orthorhombic RuIr (space group Pmma) | DFT (r2SCAN) | real part of the dielectric function at 633 nm: 3.4 | imaginary part of the dielectric constant at a wavelength of 633 nm: 38
tetragonal RhZn2 (space group I4_1/amd) | DFT (r2SCAN) | real part of the dielectric function at 633 nm: -3.7 | imaginary part of the dielectric constant at a wavelength of 633 nm: 14
hexagonal Cu10Ge3 (space group P6_3/m) | DFT (r2SCAN) | real part of the dielectric function at 633 nm: -15 | imaginary part of the dielectric constant at a wavelength of 633 nm: 24
Ta6MoPd (space group I4/mmm) | DFT (r2SCAN) | real part of the dielectric function at 633 nm: -5.8 | imaginary part of the dielectric constant at a wavelength of 633 nm: 27
Au2InGeTe4 (space group I-4) | r2SCAN+rVV10 | real part of the dielectric function at 633 nm: 11 | imaginary part of the dielectric constant at a wavelength of 633 nm: 12
cubic ScHfPdPt (space group F-43m) | DFT (r2SCAN) | real part of the dielectric function at 633 nm: -6.8 | imaginary part of the dielectric constant at a wavelength of 633 nm: 7.8
monoclinic Hg2GaBr (space group P2_1/m) | r2SCAN+rVV10 | real part of the dielectric function at 633 nm: 19 | imaginary part of the dielectric constant at a wavelength of 633 nm: 17
YScRhPd (space group F-43m) | DFT (r2SCAN) | real part of the dielectric function at 633 nm: -5.0 | imaginary part of the dielectric constant at a wavelength of 633 nm: 10
rhombohedral Zn4InAs3 (space group R-3m) | DFT (r2SCAN) | real part of the dielectric function at 633 nm: 20 | imaginary part of the dielectric constant at a wavelength of 633 nm: 15
tetragonal Ba2In4GaSn3 (space group P-4m2) | DFT (r2SCAN) | real part of the dielectric function at 633 nm: 2.5 | imaginary part of the dielectric constant at a wavelength of 633 nm: 28
NbNi2S3 (space group P21/m) | r2SCAN+rVV10 | real part of the dielectric function at 633 nm: 8.3 | imaginary part of the dielectric constant at a wavelength of 633 nm: 12
tetragonal Pd3Al2 (space group I4/mmm) | DFT (r2SCAN) | real part of the dielectric function at 633 nm: -10 | imaginary part of the dielectric constant at a wavelength of 633 nm: 7.1
ZrTi2C3 (space group P-3m1) | DFT (r2SCAN) | real part of the dielectric function at 633 nm: 5.0 | imaginary part of the dielectric constant at a wavelength of 633 nm: 16
Sc4Cu2AgAl (space group R-3m) | DFT (r2SCAN) | real part of the dielectric function at 633 nm: -0.32 | imaginary part of the dielectric constant at a wavelength of 633 nm: 13
trigonal ordered Ta0.25Nb0.75Zn2 (space group P3m1) | DFT (r2SCAN) | real part of the dielectric function at 633 nm: -3.9 | imaginary part of the dielectric constant at a wavelength of 633 nm: 20
Ta4W3 (space group I4/mmm) | DFT (r2SCAN) | imaginary part of the dielectric constant at a wavelength of 633 nm: 21
tetragonal Hf3Pd12Ag (space group P4/mmm) | DFT (r2SCAN) | real part of the dielectric function at 633 nm: 24 | imaginary part of the dielectric constant at a wavelength of 633 nm: 28
SrCu5Zn7 (space group Imm2) | DFT (r2SCAN) | real part of the dielectric function at 633 nm: -17 | imaginary part of the dielectric constant at a wavelength of 633 nm: 13
β-BaZn2As2 | DFT (r2SCAN) | real part of the dielectric function at 633 nm: 17 | imaginary part of the dielectric constant at a wavelength of 633 nm: 2.0
tetragonal Ta6CrRh (space group I4/mmm) | DFT (r2SCAN) | real part of the dielectric function at 633 nm: -6.7 | imaginary part of the dielectric constant at a wavelength of 633 nm: 25
tetragonal Zr4N3 (space group I4/mmm) | DFT (r2SCAN) | real part of the dielectric function at 633 nm: -5.2 | imaginary part of the dielectric constant at a wavelength of 633 nm: 14
tetragonal NbRhPd2 (space group I4/mmm) | DFT (r2SCAN) | real part of the dielectric function at 633 nm: 19 | imaginary part of the dielectric constant at a wavelength of 633 nm: 47
tetragonal Nb2Ru5GaB2 (space group P4/mbm) | DFT (r2SCAN) | real part of the dielectric function at 633 nm: 17 | imaginary part of the dielectric constant at a wavelength of 633 nm: 29
LaPdPt4 (space group F-43m) | DFT (r2SCAN) | real part of the dielectric function at 633 nm: 0.72 | imaginary part of the dielectric constant at a wavelength of 633 nm: 26
orthorhombic NbRhB3 (space group Cmcm) | DFT (r2SCAN) | real part of the dielectric function at 633 nm: 4.1 | imaginary part of the dielectric constant at a wavelength of 633 nm: 26
hexagonal YMgZn4 (space group P6/mmm) | DFT (r2SCAN) | real part of the dielectric function at 633 nm: -3.4 | imaginary part of the dielectric constant at a wavelength of 633 nm: 10
tetragonal Sc5MgRh4 (space group P4/mmm) | DFT (r2SCAN) | real part of the dielectric function at 633 nm: -4.6 | imaginary part of the dielectric constant at a wavelength of 633 nm: 12
Y2ScPdGa3Ge2 (space group Amm2) | DFT (r2SCAN) | real part of the dielectric function at 633 nm: 5.1 | imaginary part of the dielectric constant at a wavelength of 633 nm: 23
tetragonal Na2RhP2 (space group P4/mbm) | DFT (r2SCAN) | real part of the dielectric function at 633 nm: 9.1 | imaginary part of the dielectric constant at a wavelength of 633 nm: 3.9
tetragonal Ni2ZnGa (space group P4/mmm) | DFT (r2SCAN) | real part of the dielectric function at 633 nm: -4.6 | imaginary part of the dielectric constant at a wavelength of 633 nm: 11
monoclinic LaNi3Cu9 (space group C2/m) | DFT (r2SCAN) | real part of the dielectric function at 633 nm: -6.1 | imaginary part of the dielectric constant at a wavelength of 633 nm: 20
hexagonal ordered ScSe0.5S0.5 (space group P6_3/mmc) | DFT (r2SCAN) | real part of the dielectric function at 633 nm: -7.7 | imaginary part of the dielectric constant at a wavelength of 633 nm: 12